First-principles data

compound	space group	system	functional	remark	result
wurtzite GaN	P63mc	complex formed by Sc incorporated on the Ga sublattice and Zn incorporated on the Ga sublattice (Sc_{Ga}–Zn_{Ga})	HSE06	-	transition level above valence band (0/-1) 0.34 eV; transition level below conduction band (0/-1) 2.86 eV
non-crystalline Te–O (33.3 at.% Te and 66.7 at.% O)	-	Ag at an interstitial site (Ag_{i}), arithmetic mean over sites	HSE06	this method failed its lab check; a learned potential made the glass; the carrier often lies away from the defect	transition level above valence band (+3/+2) 1.74 eV; transition level below conduction band (+3/+2) 2.18 eV; transition level above valence band (+3/+1) 1.10 eV; transition level below conduction band (+3/+1) 2.82 eV
rutile SnO2	P42/mnm	complex formed by Zn incorporated on the Sn sublattice and an O monovacancy (Zn_{Sn}–V_{O})	PBE0	-	transition level above valence band (+1/0) 1.08 eV
hafnon (HfSiO4)	-	complex formed by P incorporated on the Si sublattice and P incorporated on the Si sublattice (P_{Si}–P_{Si})	PBE0	-	transition level above valence band (+2/0) 5.86 eV; transition level above valence band (0/-2) 6.43 eV
BaGa2Ge2O8	P21/c	Mg on Ga's site, site 4e at 0.43 0.08 0.73	HSE06	-	transition level above valence band (0/-1) 1.25 eV; transition level below conduction band (0/-1) 4.08 eV
B2 Ca3 O6	R-3c	O interstitial (O_{i})	r2SCAN with HSE06 band edges	-	transition level above valence band (+1/0) 0.76 eV; transition level below conduction band (+1/0) 6.00 eV; transition level above valence band (0/-1) 2.71 eV; transition level below conduction band (0/-1) 4.05 eV; transition level above valence band (-1/-2) 2.85 eV; transition level below conduction band (-1/-2) 3.90 eV
cubic Y2O3	Ia-3	complex formed by N incorporated on the O sublattice and H at an interstitial site (N_{O}–H_{i})	r2SCAN	the host may rearrange around N_O–H_i(+5); N_O–H_i(+5) may not be converged	transition level above valence band (+5/+4) -0.03 eV
NiAs-type MgTe	P63/mmc	Te monovacancy (V_{Te})	DD-RSH-CAM	further charges may be stable	transition level above valence band (+2/+1) 1.54 eV; transition level below conduction band (+2/+1) 0.13 eV
Bi3In5S12	C2/m	In vacancy, site 2c at 0 0 0.5	r2SCAN with HSE06 band edges	further charges may be stable	transition level above valence band (+1/-3) 0.78 eV; transition level below conduction band (+1/-3) 1.31 eV
quartz (SiO2)	P3221	complex formed by C incorporated on the O sublattice and an O monovacancy (C_{O}–V_{O})	HSE06	the host may rearrange around C_O–v_O(+4); C_O–v_O(+4) may not be converged; C_O–v_O(+2) has rearranged away from the named sites; the host may rearrange around C_O–v_O(+2); a lower state of C_O–v_O(+2) may be missing; C_O–v_O(+2) may not be converged	transition level above valence band (+4/+2) 0.42 eV; transition level below conduction band (+4/+2) 7.37 eV
baddeleyite TiO2	-	F incorporated on the O sublattice (F_{O}), 4e site (0.44, 0.18, 0.65)	DD-RSH-CAM	further charges may be stable	transition level above valence band (+1/0) 3.24 eV
β-GaTe	-	F incorporated on the Te sublattice (F_{Te})	DD-RSH-CAM	-	transition level above valence band (+1/0) 0.21 eV; transition level below conduction band (+1/0) 0.90 eV; transition level above valence band (0/-1) 0.36 eV; transition level below conduction band (0/-1) 0.75 eV